First-principles data

- Zr2Pd5Pt5 [C2/m]: r²SCAN unscreened plasma frequency 3.27 eV, r.m.s. Fermi speed 3.32 ×10⁵ m/s, ρ$_0$ × λ 17.4 ×10⁻¹⁶ Ω m², smallest principal plasma frequency 3.02 eV, highest plasma frequency ω$_p$ in any direction 3.54 eV, ρλ product along the best axis 15.9 ×10⁻¹⁶ Ω m²
- La2Pt4GaGe3 [P-4m2]: r²SCAN imaginary part of the dielectric constant due to interband transitions at 3 eV 8.1, imaginary part of the dielectric constant due to interband transitions at 5 eV 8.3
- V-Cr-Ga compound V$_3$Cr$_3$Ga$_2$ [R32], (01$\bar{1}$2) face, outermost layer VCr, subsurface 2 Ga: r²SCAN vacuum work function 3.72 eV
- half-Heusler YPdBi [F-43m], (100) surface, ending in Pd over YBi, from the bulk band edges: r²SCAN VBM depth below vacuum 3.60 eV
- ordered Y$_3$Sn$_{0.5}$Si$_{0.5}$C [Fm$\bar{3}$m]: LAK average DOS within approximately ±0.4 eV of the Fermi level 0.413 states/eV per atom
- Nb [Fddd], -0.75% biaxial strain in the (010) plane: PBEsol average DOS within approximately ±0.2 eV of the Fermi level 1.100 states/eV per atom, mean Fermi velocity ⟨v$_F$⟩ 5.687 10⁵ m/s, elastic strain energy 1.347 meV per atom, average in-plane normal stress (+ tensile, − compressive) -1.539 GPa
- cubic double perovskite NbAlSr$_2$O$_6$: GW (G0W0 from r2SCAN) calculated VBM–CBM gap 5.10 eV
- AlBO$_x$ glass (Al:B = 51:49): r2SCAN+rVV10 (remark: a learned potential made the glass) average Z*(Al) 2.79 e, average Z*(B) 2.20 e, average Z*(O) -1.67 e